{"formula": "FeAmTeO6", "sg": "P-31c, #163", "xc": "HSE", "calculated band gap Eg [eV]": 2.7}